ThBaO3 (Pnma); r²SCAN; electronic permittivity: 4.00; lowest optical vibration at Γ: 65 cm⁻¹; highest vibration at Γ, with the longitudinal shift: 684 cm⁻¹; mean frequency of the polar vibrations: 128 cm⁻¹
TiKF5 (P4/m); r²SCAN; electronic permittivity: 2.13; lowest optical vibration at Γ: 40 cm⁻¹; highest vibration at Γ, with the longitudinal shift: 737 cm⁻¹; lowest polar vibration: 97 cm⁻¹; static birefringence: 1.06
AgCs2Cl (P4/mmm); r²SCAN; electronic permittivity: 4.77; lowest optical vibration: 38 cm⁻¹; highest vibration at Γ, with the longitudinal shift: 143 cm⁻¹; frequency of Ag in step with its own copies: 49 cm⁻¹
CaNaSb (P6_3/mmc); r²SCAN; electronic permittivity: 8.78
Ni2KSe3 (R-3m); r²SCAN; electronic permittivity: 12.92; lowest optical vibration: 59 cm⁻¹; highest vibration at Γ, with the longitudinal shift: 296 cm⁻¹; largest principal refractive index: 4.10; mean Born charge of Ni: 0.30 e
Ti2UTeO10 (C2/c); r²SCAN; electronic permittivity: 4.82; lowest optical vibration at Γ: 68 cm⁻¹; highest vibration at Γ, with the longitudinal shift: 1008 cm⁻¹; mean frequency of the polar vibrations: 146 cm⁻¹
ZnNiC4N4 (P4/nmm); r²SCAN; electronic permittivity: 2.83; lowest optical vibration at Γ: 57 cm⁻¹; highest vibration at Γ, with the longitudinal shift: 2264 cm⁻¹
BaCaGa4O8 (Imm2); r²SCAN; electronic permittivity: 3.32; lowest optical vibration at Γ: 81 cm⁻¹; highest vibration at Γ, with the longitudinal shift: 807 cm⁻¹